{"compound": "MnWO₃F₂", "space_group": "Cmcm, No. 63", "method": "HSE06 hybrid DFT", "computed direct band gap [eV]": 3.70, "computed SOC-corrected band gap [eV]": 3.67}
{"compound": "K₃Ba₂PaS₆", "space_group": "C2/m, No. 12", "method": "HSE06 hybrid DFT", "computed direct band gap [eV]": 3.34, "computed SOC-corrected band gap [eV]": 3.25, "computed smallest same-k valence-to-conduction gap with SOC [eV]": 3.25}
{"compound": "BAsO₃", "space_group": "P1̄, No. 2", "method": "HSE06 hybrid DFT", "computed direct band gap [eV]": 5.79, "computed SOC-corrected band gap [eV]": 5.56}
{"compound": "TbSb₃S₆", "space_group": "P2₁/m, No. 11", "method": "HSE06 hybrid DFT", "remark": "4f levels left out", "computed direct band gap [eV]": 1.53, "computed SOC-corrected band gap [eV]": 1.49, "computed smallest same-k valence-to-conduction gap with SOC [eV]": 1.50}
{"compound": "Ca₂HfO₄", "space_group": "Pbam, No. 55", "method": "r2SCAN0", "computed direct band gap [eV]": 6.58, "mass density [g/cm³]": 5.89, "signed distance to the hull of all other phases (positive above) [meV atom⁻¹]": 2}
{"compound": "Ra₃Fe₂O₈", "space_group": "R3̄m, No. 166", "method": "HSE06 hybrid DFT", "computed direct band gap [eV]": 1.85, "computed SOC-corrected band gap [eV]": 1.64}
{"compound": "Sr3Te2O9", "space_group": "P63/mmc", "method": "HSE06 hybrid DFT", "computed direct band gap [eV]": 4.34}
{"compound": "Rb2CrF5", "space_group": "Pnma", "method": "HSE06 hybrid DFT", "computed direct band gap [eV]": 5.77}